Simulation summary

optB88-vdW gives IrRuW2 (I4/mmm) a density of states within about 0.2 eV of the Fermi level of 0.794 states/eV per atom and a mean Fermi velocity of 5.862 10⁵ m/s.